Computed values

formula  space group  system  functional  cleavage energy [J m-2]
monoclinic SSe₅Sn₂Zr  Cm, No. 8  nanosheet, 1 monolayer  HSE06+D3  0.2
monoclinic BiBr₃  P2₁/c, No. 14  nanosheet, 1 monolayer  SevenNet-0+D3(BJ) (machine-learned potential)  0.2